First-principles data

GGA-PBEsol gives LuMn6Se8 (Fm-3m) ([111] axis strained uniaxially by +2%) (remark: not the ground state) a theoretical band gap of 0.00 eV.
r2SCAN+D4 predicts that Au2AlGaS4 (I-4) has a theoretical band gap of 0.84 eV.
HSE predicts that CdHg3Zn4Se8 (P3m1) has a theoretical band gap of 0.70 eV.
HSE06+D3(BJ) predicts that Nb2MoWS6Se2 (P1) (-1% (001) biaxial strain) (remark: doubtful) has a theoretical band gap of 0.30 eV.
r2SCAN+rVV10 predicts that C18H14I2N2O2 (P-1) has a theoretical band gap of 1.73 eV.
r2SCAN+rVV10 predicts that Ca2SnGeTe4 (Cm) has a theoretical band gap of 0.66 eV.
HSE predicts that Ba2LaWO6 (C2/m) has a theoretical band gap of 1.04 eV.
HSE predicts that CaMgVO4F (C2/c) has a theoretical band gap of 5.49 eV.